r2SCAN predicts that Ti2Co6B in #225 has a unit cell volume (Z = 4) of 388.4 Å³.
r2SCAN gives Y2FeC2 in C2/m a unit-cell volume (20 atoms) of 320.2 Å³ and a volume per atom of 16.01 Å³.
r2SCAN predicts that La2AlRhO6 in #14 has a unit-cell volume of 233.8 Å³ and a number of formula units Z of 2.
r2SCAN gives GeSi3C3Sn in #38 a volume of the unit cell (Z = 2) of 224.4 Å³.
MACE-MPA-0 (machine-learned potential) gives YCo3NiSn6 in #8 a conventional cell volume (22 atoms) of 422.3 Å³.
MACE-MPA-0 (machine-learned potential) gives La4ZrPb3O4 in #107 a unit-cell volume of 571.0 Å³, a number of formula units Z of 2 and a volume per atom of 23.79 Å³.
PBEsol predicts that Ta6Pd7 in #166 has a volume of the conventional unit cell (hexagonal axes) of 622.3 Å³, a number of formula units Z of 3 and a volume per atom of 15.96 Å³.
r2SCAN gives Na2CdSiSe4 in #7 a unit-cell volume (Z = 2) of 453.3 Å³.
PBEsol gives Hf4GaN3 in #194 a unit cell volume (Z = 2) of 211.0 Å³.
rigid-ion Morse (force field) gives GeTi2O6 in #21 a cell volume V (Z = 2) of 332.5 Å³.
r2SCAN gives Ti2WCu in #123 a unit cell volume (Z = 1) of 60.74 Å³.
r2SCAN gives RbBiClF3 in #61 a unit cell volume (48 atoms) of 968.6 Å³.
HSEsol predicts that CsGaP in Immm has a unit cell volume (Z = 4) of 383.3 Å³ and a volume per atom of 31.94 Å³.
Stillinger-Weber (force field) predicts that Cd3Zn2S3Se2 in #8 has a cell volume of 476.8 Å³, a number of formula units Z of 2 and a volume per atom of 23.84 Å³.
PET-MAD-S 1.6 (machine-learned potential) predicts that Sn3GeC10 in #160 has a unit cell volume (hexagonal axes) of 471.8 Å³ and a number of formula units Z of 3.
PBE gives Cs4Cl5 in #65 a cell volume V of 1757 Å³ and a number of formula units Z of 4.
r2SCAN+rVV10 predicts that PaH2Cl2 in R-3m has a unit-cell volume (hexagonal axes) of 247.2 Å³ and a number of atoms in the cell of 15.
LDA predicts that PdPbF6 in #148 has a cell volume (hexagonal axes) of 340.1 Å³, a number of atoms in the cell of 24 and a volume per atom of 14.17 Å³.
SevenNet-0 (machine-learned potential) gives La2Nb2SiO9 in #12 a cell volume of 749.5 Å³, a number of formula units Z of 4 and a volume per atom of 13.38 Å³.
r2SCAN predicts that MgPtSi in #62 has a unit cell volume (Z = 4) of 192.1 Å³.
PET-MAD-S 1.6+D3(BJ) (machine-learned potential) gives wurtzite AlP in P63mc a volume of the conventional unit cell of 81.26 Å³ and a number of formula units Z of 2.
r2SCAN+rVV10 gives Dy3AgSiSe7 in #173 a unit-cell volume of 552.5 Å³, a number of formula units Z of 2 and a volume per atom of 23.02 Å³.
PBE+D3(BJ) gives W4S5Te3 in #6 a conventional cell volume of 238.8 Å³ and a number of formula units Z of 1.
r2SCAN+rVV10 gives Rb2IrBr2Cl4 in #139 a volume of the unit cell of 492.8 Å³ and a number of atoms in the cell of 18.
r2SCAN+rVV10 gives Ca6Sb2Te3 in #12 a cell volume V of 784.1 Å³ and a number of atoms in the cell of 22.
r2SCAN gives InRuO3 in #13 a unit cell volume of 909.6 Å³ and a number of formula units Z of 16.
r2SCAN predicts that alpha-quartz GeO2 in P3221 has a unit cell volume of 122.7 Å³ and a number of formula units Z of 3.
PET-OMat-S+D3(BJ) (machine-learned potential) predicts that Ba2Cu2SSe2 in #2 has a unit cell volume (7 atoms) of 166.4 Å³.
r2SCAN gives TiTa3 in #12 a volume of the conventional unit cell (Z = 2) of 142.3 Å³ and a volume per atom of 17.79 Å³.
r2SCAN predicts that Cr5O8 in P-1 has a unit cell volume of 126.4 Å³ and a number of formula units Z of 1.
r2SCAN predicts that Na3LiCu4S4 in C2/m has a conventional cell volume of 408.2 Å³ and a number of atoms in the cell of 24.
r2SCAN+D3(BJ) predicts that Cu2HOCl in #99 has a volume of the unit cell of 63.72 Å³ and a number of formula units Z of 1.